TASK predicts that CAsON$_2$S$_2$F$_5$ in P2$_1$/c has a calculated difference between the minimum direct gap and the fundamental gap with the TASK functional of 0.00 eV. TASK predicts that Li2TiO2 in P31m has a calculated difference between the minimum direct gap and the fundamental gap with the TASK functional of 0.12 eV. TASK predicts that ilmenite-type VCuO$_3$ in R$\bar{3}$ has a calculated difference between the minimum direct gap and the fundamental gap with the TASK functional of 0.04 eV. TASK predicts that Zn$_2$CdTe$_3$ in Cc has a calculated difference between the minimum direct gap and the fundamental gap with the TASK functional of 0.00 eV.